DFT results

1. Sb2SiO5 (P21/c, no. 14): GGA-PBEsol theoretical density 4.56 g/cm^3
2. FeRu3Sn2 (P-3m1, no. 164): GGA-PBE theoretical density 10.52 g/cm^3, energy relative to competing phases 82 meV atom⁻¹, cohesion energy 5.26 eV per atom, total density of states (TDOS) at EF 0.29 per eV per atom
3. MoTcTe2 (Pm, no. 6): r²SCAN+rVV10 theoretical density 7.04 g/cm^3, energy relative to competing phases 52 meV atom⁻¹, cohesion energy 4.68 eV per atom, total density of states (TDOS) at EF 0.41 per eV per atom
4. La2YFeN4 (Pmmm): r²SCAN theoretical density 6.64 g/cm^3, cohesion energy 5.81 eV per atom, total density of states (TDOS) at EF 0.022 per eV per atom
5. Ti6InSe (Pm-3, no. 200): r²SCAN theoretical density 5.83 g/cm^3, cohesion energy 4.42 eV per atom, total density of states (TDOS) at EF 1.082 per eV per atom
6. GaBr3 (P21/c, no. 14): r²SCAN+D4 theoretical density 3.93 g/cm^3, energy relative to competing phases -201 meV atom⁻¹ [measured: GaBr3 (orthorhombic): density = 3.69 g/cm³ (298 K)]
7. TlAuTe (P4/nmm, no. 129): r²SCAN theoretical density 9.91 g/cm^3, cohesion energy 2.70 eV per atom
8. NaHoTi2O6 (Pmn21, no. 31): GGA-PBEsol theoretical density 5.84 g/cm^3
9. Ge2ON2 (Cmc21, no. 36): r²SCAN+rVV10 theoretical density 4.62 g/cm^3, energy relative to competing phases 28 meV atom⁻¹, cohesion energy 4.81 eV per atom
10. Ga (Fm-3m, no. 225): r²SCAN theoretical density 6.43 g/cm^3, cohesion energy 2.69 eV per atom, total density of states (TDOS) at EF 0.379 per eV per atom [measured: Ga (Cmce): cohesive energy = 2.82 eV per atom (heat of atomization); Ga (complex, Cmce): density = 5.91 g/cm³ (298 K)]
11. BaPbP2S6 (Pc, no. 7): r²SCAN theoretical density 3.92 g/cm^3, energy relative to competing phases 6 meV atom⁻¹, cohesion energy 3.90 eV per atom
12. tetragonal MnCuAs (P4/nmm, no. 129): GGA-PBE theoretical density 7.40 g/cm^3, energy relative to competing phases 114 meV atom⁻¹, cohesion energy 3.52 eV per atom, total density of states (TDOS) at EF 0.26 per eV per atom
13. MgO: r²SCAN+U theoretical density 3.60 g/cm^3 [measured: density = 3.58 g/cm³ (periclase, 298 K)]
14. antiperovskite Fe3RhN: r²SCAN+rVV10 theoretical density 8.43 g/cm^3, energy relative to competing phases 28 meV atom⁻¹, cohesion energy 5.23 eV per atom, total density of states (TDOS) at EF 0.61 per eV per atom
15. Pb4SeBr6 (Imm2, no. 44): r²SCAN+rVV10 theoretical density 6.84 g/cm^3, energy relative to competing phases 28 meV atom⁻¹, cohesion energy 3.14 eV per atom [measured: density = 6.84 g/cm³ (orthorhombic, experimental, not from X-rays)]
16. MgGeO2 (P4mm, no. 99): rev-vdW-DF2 theoretical density 3.713 g/cm^3, average nearest-neighbor distance ⟨dNN⟩ 2.031 Å, a-axis length 3.840 Å, cell parameter along the c axis 11.73 Å, average of the 4 shortest interatomic distances from the Ge site 2.142 Å